According to DFT-HSE06, stannic sulfide (SnS₂) (#164) has a magnetization M of 0.00 μ_B/atom. According to DFT-r2SCAN, PtCa₃N (#62) has a ΔHf of -0.90 eV/atom. At the DFT-HSE06 level, AcMo(PO4)2 (P-3) shows a largest unsigned sphere-projected magnetic moment among molybdenum sites of 1.76 Bohr magnetons. According to r2SCAN+rVV10 with HSE06 band edges, cubic FeRh(100)/orthorhombic AlO₂H(100) (remark: this method failed a lab check: a barrier's change between two metals on one substrate) has a ΦBn of 3.10 eV and a ΦBp of 4.76 eV. At the DFT-r2SCAN level, MoNbGe (#62) shows an optical reflectivity R at 450 nm of 51 %, an optical reflectivity R at 550 nm of 54 %, an optical reflectivity R at 633 nm of 54 % and an optical reflectivity R at 650 nm of 54 %. At the DFT-r2SCAN level, BaNiC (C2/m) shows a volume per atom of 19.7 Å³/atom. At the DFT-r2SCAN level, TiHf₂O₆ (#60) shows a ΔHf of -3.62 eV/atom. At the DFT-r2SCAN level, Mg3IrO6 (P21/c) shows a ΔHf of -2.04 eV/atom.